compound & symmetry & system & functional & remark & result \\
\hline
hexagonal Fe$_4$InGaN$_2$ & P-6m2 & - & MACE-MPA-0 (machine-learned potential) & - & enthalpy of formation 0.04 eV per atom \\
orthorhombic MoCo$_2$ & Cmcm & - & r²SCAN & - & EFG V$_{zz}$ (Mo) 1.45 ×10²¹ V/m²; Mo quadrupolar asymmetry parameter η$_Q$ 0.15; Mo quadrupolar coupling constant C$_Q$ (absolute value) 0.773 MHz; highest nuclear quadrupole resonance frequency of molybdenum 0.231 MHz \\
belovite-type NaSr$_3$Gd(PO$_4$)$_3$F & - & - & r²SCAN & - & Gd 5d orbital occupancy per atom 1.1; centre of gravity of the occupied Gd 5d states with respect to the top of the valence band -2.97 eV; Gd 4f orbital occupancy per atom 7.1; centre of gravity of the occupied Gd 4f states with respect to the top of the valence band -2.21 eV; P 3p orbital occupancy per atom 1.0; centre of gravity of the occupied P 3p states with respect to the top of the valence band -4.54 eV \\
orthorhombic Li$_2$Si$_3$O$_7$ & Pbcm & - & r²SCAN & - & frequency of the strongest Raman-active phonon 391 cm^-1; percentage of the total Raman spectral area in the strongest line 19; scattering efficiency of the strongest Raman line 13 ×10⁻⁹ per cm per sr; Raman scattering efficiency dS/dΩ summed over all modes 66 ×10⁻⁹ per cm per sr; average electronic contribution to the dielectric constant 2.36 \\
C15H14FNO4 & Pc & - & r²SCAN+rVV10 & - & hull distance 246 meV per atom; cohesion energy 5.03 eV per atom; crystallographic density D$_x$ 1.54 g/cm^3 \\
YSi8O & R-3m & (0001) surface & r²SCAN & - & surface ionization potential 3.19 eV \\
trigonal HfWC & P31m & - & PBEsol & - & enthalpy of formation -0.46 eV per atom \\
orthorhombic SrLa$_4$Al$_4$TiO$_{15}$ & Cmmm & - & r²SCAN & - & electron mass parallel to the c-axis 0.97 mₑ; effective mass of electrons along the crystallographic a axis 21 mₑ \\
AlGa2NAs2 & Imm2 & +2.25% uniaxial strain along [100], other dimensions held & SevenNet-l3i5 (machine-learned potential) & without LO-TO splitting & ω$_{max}$(Γ) 412 cm^-1 \\
trigonal LiGaTi$_2$O$_6$ & P-31m & - & r²SCAN & - & enthalpy of formation -2.71 eV per atom \\
triclinic Al$_2$TeS$_8$ & P-1 & - & the learned potential PET-MAD, at its own relaxed structure and not DFT's & - & volume V after geometry optimisation with a machine-learned force field 28.23 A^3/atom; formation energy from a machine learning potential at its own optimized geometries -0.483 eV per atom; ΔE$_{MLIP}$ vs. competing phases (all phases MLIP-relaxed) 83 meV per atom \\
ilmenite-type NaMnCl$_3$ & - & - & DSH & - & calculated largest E$_g$ near the Fermi energy 7.375 eV; calculated E$_{LUMO}$ − E$_{HOMO}$ 7.375 eV; maximum site-projected spin moment 4.709 μ_B \\
orthorhombic Na$_2$Zn$_2$Si$_2$O$_7$ & Ama2 & hole carriers & r²SCAN + spin-orbit coupling & - & peak relaxation-time-normalized power factor at 300 K 14 ×10¹⁰ W/(m K² s); peak relaxation-time-normalized power factor at 600 K 18 ×10¹⁰ W/(m K² s); peak relaxation-time-normalized power factor at 900 K 19 ×10¹⁰ W/(m K² s) \\
triclinic KNa$_2$MnCl$_6$ & P1 & - & r²SCAN+U+rVV10 shifted to the HSE06 gap & - & refractive index at 61° from [001] at a wavelength of 589 nm 1.63; RI at 589 nm (vibration direction 39° from a) 1.88; refractive index at 31° from [001] at a wavelength of 589 nm 1.91 \\
monoclinic C$_6$H$_{12}$N$_2$O$_6$P$_2$Zn$_2$ & P2$_1$/c & - & r²SCAN+rVV10 & - & average Bader charge of N -1.09 e; average Bader charge of H 0.06 e; average Bader charge of Zn 1.35 e; average Bader charge of C 0.08 e; average Bader charge of P 3.68 e; average Bader charge of O -1.52 e \\
monoclinic BeFeGe$_2$O$_6$ & C2/c & - & r²SCAN+U & - & effective mass of electrons along the crystallographic a axis 0.40 mₑ; effective electron mass in the b direction 0.41 mₑ; out-of-plane (⊥ ab) electron effective mass m* 0.44 mₑ \\